Computed values

When orthorhombic Co2Rh intermetallic in Pnma (double counting: fixed, bands: r2scan, kelvin: 600) is calculated with r2SCAN+DMFT at 600 K with a fixed double counting, paramagnetic, the DMFT spectral gap in the paramagnetic state is 0.0 eV. We ran r2SCAN+DMFT at 600 K with a fixed double counting, paramagnetic on orthorhombic LaNi2Al5 intermetallic in Immm and found that its DMFT spectral gap in the paramagnetic state is 0.0 eV, its m*/m_band (DMFT) is 1.10, its γ per formula unit (DMFT) is 6.3 mJ/(mol K²), its largest instantaneous local magnetic moment along one axis from DMFT is 0.91 μ_B and its largest long-time local moment (z component, paramagnetic DMFT) is 0.00 μ_B. We ran PBEsol+DMFT at 600 K with a fixed double counting, paramagnetic on cubic V6AsP in Pm-3 (double counting: fixed, bands: pbesol, kelvin: 600) and found that its DMFT spectral gap in the paramagnetic state is 0.0 eV, its m*/m_band (DMFT) is 1.20, its γ per formula unit (DMFT) is 11.2 mJ/(mol K²), its largest long-time local moment (z component, paramagnetic DMFT) is 0.10 μ_B and its largest instantaneous local magnetic moment along one axis from DMFT is 1.84 μ_B.